r²SCAN with independent particles and HSE06's gap, at long wavelengths gives orthorhombic LaRhO3 (No. 62) (gap: HSE06, wavelength: 589, thickness: 500) a static refractive index in the independent-particle approximation of 2.73 and an IPA birefringence Δn(0) in the static limit of 0.066.